DFT results

Nb$_{4}$NiInC$_{2}$ (space group #187) | DFT (r2SCAN) | 450 nm reflectance 52 % | 550 nm reflectance 50 % | 633 nm reflectance 53 % | 650 nm reflectance 53 %
TiRh$_{2}$Pd (space group #123) | DFT (r2SCAN) | 450 nm reflectance 69 % | 550 nm reflectance 65 % | 633 nm reflectance 65 % | 650 nm reflectance 66 %
CaCoAgGe (space group #129) | DFT (r2SCAN) | 450 nm reflectance 40 % | 550 nm reflectance 47 % | 633 nm reflectance 53 % | 650 nm reflectance 54 %
Nb$_{3}$V$_{4}$Sn$_{2}$ (space group #164) | DFT (r2SCAN) | 450 nm reflectance 59 % | 550 nm reflectance 55 % | 633 nm reflectance 54 % | 650 nm reflectance 53 %
La5In2Si (space group Pbam) | DFT (r2SCAN) | 450 nm reflectance 52 % | 550 nm reflectance 55 % | 633 nm reflectance 56 % | 650 nm reflectance 56 %
Y$_{3}$Mg$_{3}$PdCuZn (space group #174) | DFT (r2SCAN) | 450 nm reflectance 55 % | 550 nm reflectance 69 % | 633 nm reflectance 63 % | 650 nm reflectance 64 %
PdCuAu$_{2}$ (space group #123) | DFT (r2SCAN) | 450 nm reflectance 51 % | 550 nm reflectance 58 % | 633 nm reflectance 62 % | 650 nm reflectance 62 %
NiPt$_{3}$ (space group #65) | DFT (r2SCAN) | 450 nm reflectance 69 % | 550 nm reflectance 74 % | 633 nm reflectance 75 % | 650 nm reflectance 75 %
AuSe2Br (space group Cm) | r2SCAN+rVV10 | 450 nm reflectance 46 % | 550 nm reflectance 47 % | 633 nm reflectance 50 % | 650 nm reflectance 51 %
Cr2MnRu (space group P4mm) | DFT (r2SCAN) | 450 nm reflectance 58 % | 550 nm reflectance 57 % | 633 nm reflectance 53 % | 650 nm reflectance 53 %
Pt$_{4}$AuZn$_{10}$ (space group #166) | DFT (r2SCAN) | 450 nm reflectance 66 % | 550 nm reflectance 75 % | 633 nm reflectance 79 % | 650 nm reflectance 80 %
BaPd2Sb2 (space group P21/m) | r2SCAN+rVV10 | 450 nm reflectance 26 % | 550 nm reflectance 44 % | 633 nm reflectance 55 % | 650 nm reflectance 55 %
Zr$_{4}$Au$_{3}$In (space group #123) | DFT (r2SCAN) | 450 nm reflectance 43 % | 550 nm reflectance 42 % | 633 nm reflectance 46 % | 650 nm reflectance 47 %
Sc$_{2}$MgPd$_{4}$Al (space group #123) | DFT (r2SCAN) | 450 nm reflectance 34 % | 550 nm reflectance 42 % | 633 nm reflectance 49 % | 650 nm reflectance 53 %
SrW4O12 (space group Im-3m) | r2SCAN+U | 450 nm reflectance 8 % | 550 nm reflectance 1 % | 633 nm reflectance 44 % | 650 nm reflectance 61 %
Ba3Sn2N2 (space group P21/m) | r2SCAN+rVV10 | 450 nm reflectance 33 % | 550 nm reflectance 32 % | 633 nm reflectance 35 % | 650 nm reflectance 34 %
YCo$_{2}$P$_{2}$ (space group #129) | DFT (r2SCAN) | 450 nm reflectance 43 % | 550 nm reflectance 46 % | 633 nm reflectance 44 % | 650 nm reflectance 44 %
La$_{3}$Ni$_{2}$Ga$_{3}$ (space group #12) | DFT (r2SCAN) | 450 nm reflectance 57 % | 550 nm reflectance 55 % | 633 nm reflectance 57 % | 650 nm reflectance 58 %
Ca$_{3}$YAg$_{4}$ (space group #123) | DFT (r2SCAN) | 450 nm reflectance 45 % | 550 nm reflectance 57 % | 633 nm reflectance 59 % | 650 nm reflectance 59 %
Y$_{2}$Ga$_{2}$GeSi (space group #38) | DFT (r2SCAN) | 450 nm reflectance 57 % | 550 nm reflectance 56 % | 633 nm reflectance 59 % | 650 nm reflectance 59 %
Rb$_{5}$GaAs$_{2}$ (space group #166) | r2SCAN+rVV10 | 450 nm reflectance 22 % | 550 nm reflectance 10 % | 633 nm reflectance 5 % | 650 nm reflectance 4 %
YPd$_{9}$Al$_{2}$ (space group #123) | DFT (r2SCAN) | 450 nm reflectance 59 % | 550 nm reflectance 57 % | 633 nm reflectance 56 % | 650 nm reflectance 56 %
Sr$_{6}$PdPt (space group #148) | DFT (r2SCAN) | 450 nm reflectance 45 % | 550 nm reflectance 61 % | 633 nm reflectance 67 % | 650 nm reflectance 67 %
SnTe2 (space group P-3m1) | r2SCAN+rVV10 | 450 nm reflectance 32 % | 550 nm reflectance 41 % | 633 nm reflectance 43 % | 650 nm reflectance 45 %